Calculated properties

According to optB88-vdW, the Y-Hf-Pd-Cu compound YHfPdCu in F$\bar{4}$3m, #216 has a formation energy from the elements of -0.42 eV per atom.
At the PBEsol level, C$_3$GeSi$_{10}$ in R3m, #160 shows a formation energy from the elements of 0.35 eV per atom.
According to r²SCAN, potassium thallium neptunium oxide (KTl$_4$Np$_3$O$_{12}$) in Im$\bar{3}$m, #229 has a formation energy from the elements of -2.27 eV per atom.
At the r²SCAN+rVV10 level, BNa$_6$O$_8$P$_3$ in Imm2, #44 shows a formation energy from the elements of -2.11 eV per atom.
According to r²SCAN+rVV10, BGO (Bi$_4$Ge$_3$O$_{12}$) has a formation energy from the elements of -1.65 eV per atom.
According to r²SCAN, scandium aluminum oxide (Sc$_3$AlO$_6$) in R$\bar{3}$, #148 has a formation energy from the elements of -3.72 eV per atom.
At the r²SCAN level, the Ba-Ni-Ga compound BaNi$_5$Ga$_3$ in Cmcm, #63 shows a formation energy from the elements of -0.29 eV per atom.
According to SCAN, MgCu2SiSTe3 in Cm (remark: doubtful: it includes the strain energy of another functional's geometry) has a formation energy from the elements of -0.41 eV per atom.